Simulation summary

At the r²SCAN level, a crystalline Ir3Nb gate electrode on a-ZrO2, with 4.5 O/nm² at the interface (remark: a learned potential made the glass) shows a work function Φ of the detached electrode of 5.473 eV and an unrelaxed W_ad of 3.364 J/m².
According to r²SCAN, a Ca3Ir gate electrode on a-Al2O3 (remark: a learned potential made the glass) has a work function Φ of the detached electrode of 2.73 eV.
According to r²SCAN, an IrZr gate electrode on a-Al2O3 (remark: a learned potential made the glass) has a work function Φ of the detached electrode of 3.332 eV and an unrelaxed W_ad of 2.967 J/m².
According to r²SCAN, a Mo3Nb gate electrode on a-ZrO2 (remark: a learned potential made the glass) has a work function Φ of the detached electrode of 3.98 eV and an unrelaxed W_ad of 3.03 J/m².
At the r²SCAN level, crystalline Zr3WC4 on amorphous HfO2 with 4.5 O/nm² between them (remark: a learned potential made the glass) shows a work function Φ of the detached electrode of 4.783 eV.
According to r²SCAN, a Pt3V gate electrode on a-ZrO2 (remark: a learned potential made the glass) has a work function Φ of the detached electrode of 4.717 eV and an unrelaxed W_ad of 2.321 J/m².
At the r²SCAN level, a HfZr gate electrode on a-HfO2 (remark: a learned potential made the glass) shows a work function Φ of the detached electrode of 3.447 eV and an unrelaxed W_ad of 4.101 J/m².
According to r²SCAN, a V3Ru gate electrode on a-HfO2 (remark: a learned potential made the glass) has a work function Φ of the detached electrode of 3.902 eV and an unrelaxed W_ad of 3.340 J/m².
At the r²SCAN level, a MgMo gate electrode on a-HfSiO4 (remark: a learned potential made the glass) shows a work function Φ of the detached electrode of 3.31 eV and an unrelaxed W_ad of 1.49 J/m².
At the r²SCAN level, RuTi on amorphous ZrO2 (remark: a learned potential made the glass) shows a work function Φ of the detached electrode of 3.76 eV and an unrelaxed W_ad of 3.47 J/m².
At the r²SCAN level, a SbSr gate electrode on a-Al2O3 (remark: a learned potential made the glass) shows a work function Φ of the detached electrode of 2.419 eV and an unrelaxed W_ad of 1.564 J/m².
According to r²SCAN, a crystalline Rh3Ir gate electrode on a-HfO2, with 7 O/nm² at the interface (remark: a learned potential made the glass) has a work function Φ of the detached electrode of 6.269 eV and an unrelaxed W_ad of 1.349 J/m².